NpBr6Cl (C2/m) | r²SCAN+rVV10 | field gradient Vzz (Cl) 8.81 ×10²¹ V/m² | field gradient's asymmetry (Cl) 0.35 | quadrupole coupling size (Cl) 17.4 MHz | highest NQR line (Cl) 8.88 MHz
amorphous Al0.54Hf0.41Ta0.05Ox | r²SCAN+rVV10 (remark: a learned potential made the glass) | density 6.48 g/cm³
Fm-3m NaCl(100) on I41/a SrMoO4(001) | r²SCAN+rVV10 with HSE06 band edges | valence offset (film less substrate) 0.206 eV | conduction offset (film less substrate) 1.71 eV
CaPdO3 (Imma) | r²SCAN | hole mass (along b) 1.1 m_e | hole mass (along a) 1.9 m_e | hole mass (along c) 4.9 m_e
NaLaCu2P2 (P-3m1) | r²SCAN | mean Bader charge (Na) 0.83 e | mean Bader charge (La) 1.63 e | mean Bader charge (Cu) 0.01 e | mean Bader charge (P) -1.24 e
Cu2HgPbS3Se (Cm) | r²SCAN | lattice constant a 8.036 Å | lattice constant b 8.075 Å | lattice constant c 6.946 Å | density 6.406 g/cm³ | mean distance to the nearest neighbour 2.382 Å | mean distance from Pb to its 4 nearest neighbours 2.634 Å
ordered TiGe0.5Si0.5 (P21/m), Si 2p XPS peak, reference: silicon, in space group 227 | r²SCAN | binding energy from the Fermi level 98.69 eV | binding energy shift -0.10 eV | initial state part of the shift 0.11 eV | screening part of the shift -0.21 eV
FeNiP (P4/nmm) | r²SCAN | plasma frequency 3.02 eV | rms Fermi velocity 3.23 ×10⁵ m/s | resistivity times mean free path 19.0 ×10⁻¹⁶ Ω m² | lowest plasma frequency 2.33 eV | highest plasma frequency 3.31 eV | resistivity times mean free path along best axis 15.8 ×10⁻¹⁶ Ω m²
AgP2 (silver diphosphide) (P21/c), T = 300 K | r²SCAN | frequency below which heat is carried (50%) 36 cm-1 | frequency below which heat is carried (90%) 200 cm-1
Cs2SrYbSb2 (P-4m2) | r²SCAN+rVV10 | electron mass (in the ab plane) 0.28 m_e | electron mass (along c) 0.56 m_e
Dy3SbO3 (C2/m) | r²SCAN | distance to the next valence band 0.06 eV
HfW2(100) (Fd-3m)/WO3(001) (P4/nmm) | r²SCAN+rVV10 (remark: this method failed a lab check: work of separation) | work of separation 3.28 J/m²
HfNbRuZn (I4/mmm), +2.25% shear strain between [001] and [110] | HISS | density of states within about 0.2 eV of the Fermi level 0.426 states/eV per atom | energy relative to the unstrained cell 1.957 meV/atom | shear stress 1.728 GPa
amorphous SiO2/HfO2 with an oxide layer of 75% Rb and 25% Y | r²SCAN (remark: a learned potential made the glass) | threshold shift -1.67 V | added thickness 2.80 Å | energy per cation from its crystalline oxide -1.46 eV
SrY3Al8 (R3m) | r²SCAN | elastic constant (C11) 150 GPa | elastic constant (C12) 38.3 GPa | elastic constant (C13) 39.2 GPa | elastic constant (C33) 146 GPa | elastic constant (C44) 60.3 GPa | elastic constant (C14) 6.0 GPa
Co2Si(101) (Pnma)/HfSe3(001) (P21/m) | r²SCAN+rVV10 (remark: this method failed a lab check: work of separation) | work of separation 1.63 J/m²
VTa2W3 (P4/mmm) | GGA-PBEsol | bulk modulus 262 GPa
AuPd2InSn2 (P-3m1), (11-20) surface, 4.6 Å slab | HSE | work function 4.56 eV
NbV3Mn4 (Pmmm) | r²SCAN | resistivity times mean free path along worst axis 13.0 ×10⁻¹⁶ Ω m² | spin polarisation of current 18 %
CdCN2(01-12) (R-3m)/Ge2As2Te5(0001) (P-3m1) | r²SCAN+rVV10 | work of separation 0.411 J/m² | shortest distance across 3.17 Å | interface dipole 0.320 eV
ZnS(110) (F-43m) on a CuAlSe2(110) (I-42d) substrate | HSE | valence offset (film less substrate) -1.13 eV
ordered In0.75Ga0.25P (P-43m) | r²SCAN | bulk over shear modulus 1.88 | longitudinal sound speed 5.18 km/s | transverse sound speed 2.89 km/s | mean sound speed 3.22 km/s | Debye temperature 331 K | minimum lattice thermal conductivity 0.73 W/(m K)
C10H8Br2N2Pb (C2/c) | HSE | calculated band gap 2.70 eV
BaPdAsO6 (P312) | r²SCAN+rVV10 | formation energy -1.48 eV/atom